{"formula": "Cs2KOsO6", "sg": "P-421m, #113", "xc": "r2SCAN", "mass density [g/cc]": 5.25, "atomization energy per atom [eV atom⁻¹]": 4.18}
{"formula": "KHfSe2", "sg": "P63/mmc", "xc": "r2SCAN", "mass density [g/cc]": 6.24, "atomization energy per atom [eV atom⁻¹]": 4.54, "Fermi-level density of states [per eV per atom]": 0.39}
{"formula": "Sc3ZnC", "sg": "Pm-3m", "xc": "r2SCAN", "mass density [g/cc]": 3.88, "atomization energy per atom [eV atom⁻¹]": 4.75, "Fermi-level density of states [per eV per atom]": 0.59}
{"formula": "MnFe2IrO8", "sg": "P2", "xc": "r2SCAN", "mass density [g/cc]": 6.86, "formation energy with respect to competing phases [meV per atom]": 30, "atomization energy per atom [eV atom⁻¹]": 4.95, "Fermi-level density of states [per eV per atom]": 0.30}
{"formula": "Sr2YbPt2", "sg": "P-3m1, #164", "xc": "PBE", "mass density [g/cc]": 8.66, "formation energy with respect to competing phases [meV per atom]": 66, "atomization energy per atom [eV atom⁻¹]": 3.96, "Fermi-level density of states [per eV per atom]": 0.65}
{"formula": "Ca4EuO5", "sg": "I4/m, #87", "xc": "r2SCAN", "mass density [g/cc]": 4.54, "formation energy with respect to competing phases [meV per atom]": 33, "atomization energy per atom [eV atom⁻¹]": 5.62, "Fermi-level density of states [per eV per atom]": 0.16}
{"formula": "La2(CN2)NCl", "sg": "Cmmm, #65", "xc": "r2SCAN", "mass density [g/cc]": 4.77, "formation energy with respect to competing phases [meV per atom]": -96, "atomization energy per atom [eV atom⁻¹]": 6.05}
{"formula": "Mn2TeO6", "sg": "P42/mnm", "xc": "PBE", "mass density [g/cc]": 5.65, "formation energy with respect to competing phases [meV per atom]": 77, "atomization energy per atom [eV atom⁻¹]": 4.59, "lab value": "density = 5.72 g/cm³ (trirutile, powder, X-ray density)"}
{"formula": "LaPd3Al2", "sg": "P6mm, #183", "xc": "r2SCAN", "mass density [g/cc]": 7.70, "atomization energy per atom [eV atom⁻¹]": 4.81, "Fermi-level density of states [per eV per atom]": 0.51}
{"formula": "LiHF2", "sg": "R-3m, #166", "xc": "r2SCAN", "mass density [g/cc]": 2.30, "formation energy with respect to competing phases [meV per atom]": -34, "atomization energy per atom [eV atom⁻¹]": 3.88, "lab value": "density = 2.22 g/cm³"}
{"formula": "Hf2IrCu", "sg": "Fm-3m, #225", "xc": "r2SCAN", "mass density [g/cc]": 14.84, "atomization energy per atom [eV atom⁻¹]": 6.54, "Fermi-level density of states [per eV per atom]": 0.65}
{"formula": "BaTiWO6", "sg": "P321", "xc": "r2SCAN", "mass density [g/cc]": 5.77, "atomization energy per atom [eV atom⁻¹]": 6.52}